Cs1 Na1 O4 Os1 in I-4 | optPBE-vdW | unit cell volume 331.5 Å³ | number of atoms in the cell 14
Ca2Si3C in R32 | PET-MAD-S 1.6 (machine-learned potential) | unit cell volume (hexagonal axes, 36 atoms) 636.2 Å³
ScBN2 in P3m1 | SevenNet-l3i5 (machine-learned potential) | unit cell volume 40.40 Å³ | number of formula units Z 1
NbS (niobium(II) sulfide) in Cm | HSE06 hybrid DFT | unit cell volume (Z = 4) 130.4 Å³ | volume per atom 16.30 Å³
In3AlP2As2 in Amm2 | HSE06 hybrid DFT | unit cell volume (16 atoms) 409.5 Å³
Cu1 F2 Li1 Na1 O1 in Amm2 | r2SCAN meta-GGA | unit cell volume 1619 Å³ | number of atoms in the cell 156 | volume per atom 10.38 Å³
Ge3 La10 Si3 in P-62m | MACE-MPA-0 (machine-learned potential) | unit cell volume 469.3 Å³ | number of formula units Z 1
Mo (molybdenum) in P6_3/mmc | GGA-PBEsol | unit cell volume (2 atoms) 31.19 Å³
NaTlS in P21/m | r²SCAN+rVV10 | unit cell volume 151.5 Å³ | number of atoms in the cell 6
Ga1 In2 N7 Sc4 in I4mm | MACE-MPA-0 (machine-learned potential) | unit cell volume (28 atoms) 328.8 Å³
half-Heusler zirconium nickel stannide | rev-vdW-DF2 | unit cell volume 228.2 Å³ | number of formula units Z 4
CdI2 (cadmium diiodide) in R-3m | vdW-DF-cx | unit cell volume (hexagonal axes) 319.9 Å³ | number of atoms in the cell 9
Co1 O6 Sr2 V1 in Cm | PBE+U | unit cell volume (Z = 2) 240.2 Å³
MnGa2 in P4/mmm | DFT-LDA | unit cell volume (Z = 1) 44.83 Å³
Ge1 O8 Ti3 in C2/m | MACE-MPA-0 (machine-learned potential) | unit cell volume (Z = 2) 250.6 Å³ | volume per atom 10.44 Å³
alpha-NaVO3 in C2/c | SevenNet-0 (machine-learned potential) | unit cell volume (40 atoms) 601.4 Å³